Simulation summary

| crystal | space group | functional | E_form [eV/atom] |
|---|---|---|---|
| tetragonal Rh₂YP₂ | P4/nmm | DFT-PBEsol | -1.18 |